First-principles data

SevenNet-0+D3(BJ) (machine-learned potential) gives CuAsF5 in C2/c (remark: not the ground state) a volume of the unit cell of 380.4 Å³ and a number of atoms in the cell of 28.
rev-vdW-DF2 predicts that Pb8Bi9Te9 in #12 has a volume of the conventional unit cell (52 atoms) of 1808 Å³ and a volume per atom of 34.76 Å³.